{"formula": "RbCr3S5 (rubidium chromium sulfide)", "sg": "C2/m, monoclinic", "xc": "PBEsol+DMFT at 600 K with a fixed double counting", "share of the density of states projected onto magnetic ions at the poorer gap edge in dynamical mean-field theory (0 if there is no gap or a wide band sets it) [%]": 47}
{"formula": "MnGa4", "sg": "Im-3m", "case": "double counting: fixed, kelvin: 600", "xc": "r2SCAN+DMFT at 600 K with a fixed double counting", "share of the density of states projected onto magnetic ions at the poorer gap edge in dynamical mean-field theory (0 if there is no gap or a wide band sets it) [%]": 0.00}
{"formula": "TaCo2B (tantalum cobalt boride)", "sg": "Pnma, orthorhombic", "case": "double counting: fixed, bands: pbesol, kelvin: 600", "xc": "PBEsol+DMFT at 600 K with a fixed double counting", "share of the density of states projected onto magnetic ions at the poorer gap edge in dynamical mean-field theory (0 if there is no gap or a wide band sets it) [%]": 0.00}
{"formula": "intermetallic MoCrRh5Pt", "sg": "Amm2, orthorhombic", "case": "double counting: fixed, bands: r2scan, kelvin: 600", "xc": "r2SCAN+DMFT at 600 K with a fixed double counting", "share of the density of states projected onto magnetic ions at the poorer gap edge in dynamical mean-field theory (0 if there is no gap or a wide band sets it) [%]": 0.00}